Task: estimate the r²SCAN result for tetragonal AuBa₄Pd [P4/mmm, tetragonal].
Answer: unscreened plasma energy of free electrons 2.68 eV, lowest plasmon 8.08 eV, plasmonic quality −ε1/ε2 at 633 nm 1.1, sunlight absorbed by an opaque piece 45 %, daylight through a 10 nm film 73 % and width of hyperbolic range 0.00 eV

Task: estimate the r²SCAN result for Gd2CI [P63/mmc].
Answer: unscreened plasma energy of free electrons 2.20 eV, least unscreened plasma energy over polarisations 1.30 eV, lowest plasmon 15.28 eV, sunlight absorbed by an opaque piece 67 %, daylight through a 10 nm film 60 % and width of hyperbolic range 0.00 eV

Q: What does r²SCAN give for hexagonal ordered Ba₀.₅Sr₀.₅Pt [P-6m2, hexagonal]?
A: The unscreened plasma energy of free electrons is 1.86 eV, the least unscreened plasma energy over polarisations is 1.52 eV, the lowest plasmon is 7.81 eV, the sunlight absorbed by an opaque piece is 58 %, the daylight through a 10 nm film is 56 % and the width of hyperbolic range is 0.00 eV.

Task: estimate the r²SCAN result for orthorhombic Hf₅PdRh₆ [Immm, orthorhombic].
Answer: unscreened plasma energy of free electrons 3.52 eV, least unscreened plasma energy over polarisations 2.91 eV, lowest plasmon 11.58 eV, sunlight absorbed by an opaque piece 47 %, daylight through a 10 nm film 29 % and width of hyperbolic range 0.00 eV

Q: What does r²SCAN give for ScHfPt [Pnma]?
A: The unscreened plasma energy of free electrons is 2.39 eV, the least unscreened plasma energy over polarisations is 2.10 eV, the lowest plasmon is 13.83 eV, the sunlight absorbed by an opaque piece is 52 %, the daylight through a 10 nm film is 29 % and the width of hyperbolic range is 0.00 eV.

Task: estimate the r²SCAN result for monoclinic AsPd₈Si₂ [C2/m, monoclinic].
Answer: unscreened plasma energy of free electrons 4.76 eV, least unscreened plasma energy over polarisations 3.79 eV, lowest plasmon 17.42 eV, plasmonic quality −ε1/ε2 at 633 nm 0.05, sunlight absorbed by an opaque piece 41 % and daylight through a 10 nm film 25 %

Task: estimate the r²SCAN result for Sc4Pd2ZnAl [R-3m].
Answer: unscreened plasma energy of free electrons 4.44 eV, least unscreened plasma energy over polarisations 4.25 eV, lowest plasmon 13.04 eV, sunlight absorbed by an opaque piece 45 %, daylight through a 10 nm film 45 % and width of hyperbolic range 0.00 eV

Q: What does r²SCAN give for tetragonal AuNi₂Pd₃ [P4/mmm, tetragonal]?
A: The unscreened plasma energy of free electrons is 5.99 eV, the least unscreened plasma energy over polarisations is 5.42 eV, the plasmonic quality −ε1/ε2 at 633 nm is 0.61, the sunlight absorbed by an opaque piece is 29 %, the daylight through a 10 nm film is 24 % and the width of hyperbolic range is 0.00 eV.

Task: estimate the r²SCAN result for tetragonal B₂Mo₂Ru₅Si [P4/mbm, tetragonal].
Answer: unscreened plasma energy of free electrons 3.55 eV, least unscreened plasma energy over polarisations 2.49 eV, sunlight absorbed by an opaque piece 43 %, daylight through a 10 nm film 15 %, width of hyperbolic range 0.07 eV and mean interband ε2 from 800 to 2500 nm 27

Q: What does r²SCAN give for tetragonal Rh₃RuZn₂ [P4/mmm, tetragonal]?
A: The unscreened plasma energy of free electrons is 5.52 eV, the least unscreened plasma energy over polarisations is 3.94 eV, the lowest plasmon is 22.72 eV, the plasmonic quality −ε1/ε2 at 633 nm is 0.45, the sunlight absorbed by an opaque piece is 27 % and the daylight through a 10 nm film is 13 %.

Task: estimate the r²SCAN+rVV10 result for tetragonal AlIn₂Se₄ [I-42m, tetragonal].
Answer: unscreened plasma energy of free electrons 3.10 eV, least unscreened plasma energy over polarisations 2.24 eV, lowest plasmon 1.30 eV, width of clear window above plasmon 0.00 eV, sunlight absorbed by an opaque piece 72 % and daylight through a 10 nm film 74 %

Task: estimate the r²SCAN result for orthorhombic Rh₅Ti₃ [Cmmm, orthorhombic].
Answer: unscreened plasma energy of free electrons 3.61 eV, least unscreened plasma energy over polarisations 3.35 eV, lowest plasmon 10.02 eV, sunlight absorbed by an opaque piece 40 %, daylight through a 10 nm film 14 % and width of hyperbolic range 0.00 eV

Q: What does r²SCAN give for Ba4Ag2Au5 [P2/m]?
A: The unscreened plasma energy of free electrons is 2.72 eV, the least unscreened plasma energy over polarisations is 2.19 eV, the lowest plasmon is 7.97 eV, the plasmonic quality −ε1/ε2 at 633 nm is 0.10, the sunlight absorbed by an opaque piece is 50 % and the daylight through a 10 nm film is 39 %.

Q: What does r²SCAN give for SrCa2Ag9 [R-3m]?
A: The unscreened plasma energy of free electrons is 4.52 eV, the least unscreened plasma energy over polarisations is 4.37 eV, the lowest plasmon is 8.39 eV, the plasmonic quality −ε1/ε2 at 633 nm is 2.8, the sunlight absorbed by an opaque piece is 18 % and the daylight through a 10 nm film is 53 %.

Task: estimate the r²SCAN result for tetragonal Ge₄RhSr₂Zn₃ [P-4m2, tetragonal].
Answer: unscreened plasma energy of free electrons 5.18 eV, least unscreened plasma energy over polarisations 3.07 eV, lowest plasmon 13.94 eV, plasmonic quality −ε1/ε2 at 633 nm 0.38, sunlight absorbed by an opaque piece 37 % and daylight through a 10 nm film 35 %

Q: What does r²SCAN give for orthorhombic CoIr [Pmmn, orthorhombic]?
A: The unscreened plasma energy of free electrons is 5.12 eV, the least unscreened plasma energy over polarisations is 3.83 eV, the plasmonic quality −ε1/ε2 at 633 nm is 0.17, the sunlight absorbed by an opaque piece is 32 %, the daylight through a 10 nm film is 10 % and the width of hyperbolic range is 0.00 eV.

Task: estimate the r²SCAN result for trigonal Mg₂S₃Y [P-3m1, trigonal].
Answer: unscreened plasma energy of free electrons 3.42 eV, least unscreened plasma energy over polarisations 1.19 eV, lowest plasmon 1.63 eV, interband onset 1.80 eV, width of clear window above plasmon 0.17 eV and sunlight absorbed by an opaque piece 66 %

Task: estimate the r²SCAN result for orthorhombic AlIr₅ [Cmmm, orthorhombic].
Answer: unscreened plasma energy of free electrons 4.59 eV, least unscreened plasma energy over polarisations 3.53 eV, plasmonic quality −ε1/ε2 at 633 nm 0.22, sunlight absorbed by an opaque piece 31 %, daylight through a 10 nm film 11 % and width of hyperbolic range 0.00 eV

Q: What does r²SCAN give for orthorhombic BaFP [Cmcm, orthorhombic]?
A: The unscreened plasma energy of free electrons is 3.26 eV, the least unscreened plasma energy over polarisations is 0.07 eV, the lowest plasmon is 2.48 eV, the width of clear window above plasmon is 0.40 eV and the sunlight absorbed by an opaque piece is 64 %.

Q: What does r²SCAN give for tetragonal AgBa₂CIr [P4/mmm, tetragonal]?
A: The unscreened plasma energy of free electrons is 3.90 eV, the least unscreened plasma energy over polarisations is 2.45 eV, the lowest plasmon is 8.91 eV, the plasmonic quality −ε1/ε2 at 633 nm is 0.22, the sunlight absorbed by an opaque piece is 52 % and the daylight through a 10 nm film is 41 %.

Q: What does r²SCAN give for monoclinic CuGa₂Mg₂ [C2/m, monoclinic]?
A: The unscreened plasma energy of free electrons is 6.38 eV, the least unscreened plasma energy over polarisations is 5.67 eV, the lowest plasmon is 13.46 eV, the plasmonic quality −ε1/ε2 at 633 nm is 0.40, the sunlight absorbed by an opaque piece is 29 % and the daylight through a 10 nm film is 19 %.

Q: What does r²SCAN+rVV10 give for tetragonal BaBiCuSb [P4/nmm, tetragonal]?
A: The unscreened plasma energy of free electrons is 5.20 eV, the least unscreened plasma energy over polarisations is 1.16 eV, the lowest plasmon is 11.84 eV, the sunlight absorbed by an opaque piece is 44 %, the daylight through a 10 nm film is 60 % and the width of hyperbolic range is 0.83 eV.

Task: estimate the r²SCAN result for hexagonal Ba₂Pd₁₂Si₇ [P-6, hexagonal].
Answer: unscreened plasma energy of free electrons 2.53 eV, least unscreened plasma energy over polarisations 2.09 eV, lowest plasmon 15.47 eV, plasmonic quality −ε1/ε2 at 633 nm 0.38, sunlight absorbed by an opaque piece 40 % and daylight through a 10 nm film 31 %

Task: estimate the r²SCAN result for tetragonal Ga₂Pd₅Sc [I4/mmm, tetragonal].
Answer: unscreened plasma energy of free electrons 3.84 eV, least unscreened plasma energy over polarisations 3.13 eV, sunlight absorbed by an opaque piece 44 %, daylight through a 10 nm film 19 %, width of hyperbolic range 0.00 eV and mean interband ε2 from 800 to 2500 nm 31